DFT results

NaZnCrF₆ [P3̄1c] by r²SCAN+U => electron effective mass in the ab plane 24 m_0
BeMn3Te4 [P3m1], on the lattice of BeCd3Te4 by MGGAC => net spin moment 1.87 μB per atom
Cs₅OCl₂F [Cmc2₁] by r²SCAN+rVV10 => energy above the convex hull 43 meV per atom, cohesive energy 3.19 eV per atom, density 4.12 g/cm3
LaFeC2 [P41] by DFT (r2SCAN) => calculated band gap 0.00 eV
Zn₃S₂Se [P4̄m2] by DFT (r2SCAN) => ΔHf -0.93 eV per atom
Sc₂Pd₃Al₉ [C2/c] by DFT (r2SCAN) => ΔHf -0.68 eV per atom
C10H16BrN2S4Sb [P-1] by r²SCAN+rVV10 => calculated lowest direct bandgap 2.91 eV, calculated E_gap with SO coupling 2.85 eV
hexagonal SrPd₅(112̄1)/4H SiC(101̄0) contact by r²SCAN+rVV10 with HSE06 band edges (remark: this method failed a lab check: a barrier's change between two metals on one substrate) => Ec − EF at the interface 1.86 eV, EF − Ev at the interface 1.29 eV